tetragonal RhNi4(110) surface [I4/m], film 11.9 angstroms in thickness | PBEsol+DMFT | electronic specific-heat coefficient γ: 65.50 mJ/(mol K²)